* Nb2ReOs (Fm-3m): PBE0 conventional cell volume (16 atoms) 255.0 Å³, volume per atom 15.94 Å³
* Sb3Al2P3As2 (R3m): r²SCAN conventional cell volume (hexagonal axes) 851.2 Å³, number of formula units Z 3, volume per atom 28.37 Å³
* Ba2YGaTe5 (Cmc21): SCAN conventional cell volume (36 atoms) 1303 Å³, volume per atom 36.20 Å³
* ScNiGa2 (Cmcm): SevenNet-l3i5 (machine-learned potential) conventional cell volume (16 atoms) 250.8 Å³
* Mn6RuRh (P4/mmm): r²SCAN conventional cell volume (8 atoms) 111.9 Å³
* NiRhPd (Cm): r²SCAN conventional cell volume 159.4 Å³, number of formula units Z 4, volume per atom 13.28 Å³
* ZrRuCoAl (F-43m): rev-vdW-DF2 conventional cell volume (Z = 4) 232.8 Å³
* SrFe2Sb2O8 (P21/c): r²SCAN+U conventional cell volume 770.1 Å³, number of atoms in the cell 52